trigonal MnO6SiSn in P312, No. 149 / r2SCAN+U / unit cell volume (9 atoms): 86.13 Å³
monoclinic GaInSSe2 in Cc, No. 9 / DFT (r2SCAN) / unit cell volume: 533.0 Å³ / number of atoms in the cell: 20
tetragonal ordered Hf0.5Ti0.5O2 in P-4m2, No. 115 / PET-MAD-S 1.6 (machine-learned potential) / unit cell volume: 63.18 Å³ / number of atoms in the cell: 6
Mg24Pt16Zn9 in R3m / DFT (r2SCAN) / unit cell volume (hexagonal axes): 2508 Å³ / number of formula units Z: 3
thortveitite (scandium disilicate) in C2/m, No. 12 / DFT (PBEsol) / unit cell volume: 253.0 Å³ / number of atoms in the cell: 22
trigonal AlAsPSb in P3m1, No. 156 / DFT (PBEsol) / unit cell volume: 107.0 Å³ / number of atoms in the cell: 4
cubic barium gallium tantalum oxide Ba2GaTaO6 in Fm-3m, No. 225 / DFT (LDA) / unit cell volume: 506.5 Å³ / number of formula units Z: 4
cubic niobium iron boride Nb3Fe20B6 in Fm-3m, No. 225 / DFT (r2SCAN) / unit cell volume (Z = 4): 1248 Å³
trigonal CNTaV in P31m, No. 157 / LAK / unit cell volume (12 atoms): 131.7 Å³ / volume per atom: 10.98 Å³
tetragonal Ba2CaH2O4Zr in P4/mmm, No. 123 / DFT (r2SCAN) / unit cell volume: 156.3 Å³ / number of atoms in the cell: 10
tetragonal calcium manganese germanide CaMn3Ge in I4/mmm, No. 139 / DFT (r2SCAN) / unit cell volume: 380.0 Å³ / number of atoms in the cell: 20 / volume per atom: 19.00 Å³
tetragonal yttrium niobium platinum germanide Y2NbPt3Ge4 in P-4m2, No. 115 / DFT (r2SCAN) / unit cell volume: 188.5 Å³ / number of atoms in the cell: 10
hexagonal tantalum niobium carbide TaNbC2 in P-6, No. 174 / DFT (r2SCAN) / unit cell volume: 146.3 Å³ / number of formula units Z: 3 / volume per atom: 12.19 Å³
hexagonal NbAs (niobium arsenide) in P-6m2, No. 187 / DFT (PBE) / unit cell volume (Z = 1): 35.61 Å³
triclinic magnesium cadmium mercury selenide MgCdHg2Se4 in P-1, No. 2 / DFT (PBEsol) / unit cell volume: 404.0 Å³ / number of formula units Z: 2
orthorhombic magnesium nickel silicide MgNiSi in Pnma, No. 62 / DFT (r2SCAN) / unit cell volume: 166.0 Å³ / number of formula units Z: 4